DFT results

compound & symmetry & theory & result \\
\hline
Al$_{4}$P$_{3}$As & R3m & GFN1-xTB (tight binding) & unit cell volume (hexagonal axes) 515.2 Å³; number of formula units Z 3; volume per atom 21.47 Å³ \\
HgZn$_{6}$Se$_{7}$ & R3m & HSE06 hybrid DFT & unit cell volume (hexagonal axes) 1008 Å³; number of atoms in the cell 42 \\
Ca2CoFe2N3 & Pccn & r2SCAN meta-GGA & unit cell volume (Z = 4) 456.6 Å³; volume per atom 14.27 Å³ \\
rock-salt SrTe & Fm-3m & revPBE & unit cell volume (8 atoms) 312.8 Å³; volume per atom 39.10 Å³ \\
ScSi$_{2}$ & I4$_{1}$/amd & DFT (PBEsol) & unit cell volume (Z = 4) 203.4 Å³; volume per atom 16.95 Å³ \\
Cr$_{5}$Se$_{4}$ & I4/m & DFT (PBEsol) & unit cell volume (Z = 2) 269.5 Å³; volume per atom 14.97 Å³ \\
NaCaAs & F-43m & mBEEF & unit cell volume 330.4 Å³; number of atoms in the cell 12; volume per atom 27.53 Å³ \\
NaAl$_{2}$ & Fd$\bar{3}$m & r2SCAN meta-GGA & unit cell volume 493.0 Å³; number of formula units Z 8 \\